PaCo2Si2 (space group I4/mmm) by PBE => magnetic moment 1.18 μB per formula unit
SbY<sub>3</sub> (space group P4<sub>2</sub>/n) by PBEsol => magnetic moment 0.00 μB per formula unit
MoFe2Al (space group Fm-3m) by HSE06 (remark: not the ground state; doubtful) => magnetic moment 0.97 μB per formula unit
GaNbO<sub>6</sub>W (space group Cc) by r²SCAN+U => magnetic moment 0.00 μB per formula unit
Zr5NbN5H2 (space group R3m) by r2SCAN => magnetic moment 0.00 μB per formula unit
HLuO<sub>2</sub> (space group R3m) by r²SCAN+D4 => magnetic moment 0.00 μB per formula unit
Se<sub>4</sub>TaV (space group P2/m) by r²SCAN+D3(BJ) (remark: another spin order may be lower) => magnetic moment 1.82 μB per formula unit
LuOI (space group P4/ncc) by r²SCAN+rVV10 => magnetic moment 0.00 μB per formula unit